Simulation summary

tetragonal ordered In0.5Al0.5Sb (I-42d), temperature: 600, bands: hse06, carriers: holes, doping: 19 by AMSET without the carriers' screening of phonons (r²SCAN's bands fitted to HSE06's, with spin-orbit coupling) → thermoelectric power from AMSET for 10¹⁹ holes/cm³ at 600 K 331 uV/K, AMSET power factor S²σ at optimal hole doping at 600 K 30.6 μW/(cm K²), p-type PF_max (AMSET, best axis, 600 K) 31.1 μW/(cm K²), thermoelectric power factor (PF) anisotropy ratio, best/worst axis, with hole doping optimized for the best axis (AMSET, T = 600 K) 1.0, p-type zT_max at 600 K for an assumed κ_lat 1.02
monoclinic CuAgP4 (P2_1/c), temperature: 600, bands: hse06, carriers: holes, doping: 19 by AMSET without the carriers' screening of phonons (r²SCAN's bands fitted to HSE06's, with spin-orbit coupling) → thermoelectric power from AMSET for 10¹⁹ holes/cm³ at 600 K 366 uV/K, AMSET power factor S²σ at optimal hole doping at 600 K 50.4 μW/(cm K²), p-type PF_max (AMSET, best axis, 600 K) 70.2 μW/(cm K²), thermoelectric power factor (PF) anisotropy ratio, best/worst axis, with hole doping optimized for the best axis (AMSET, T = 600 K) 2.3, p-type zT_max at 600 K for an assumed κ_lat 1.53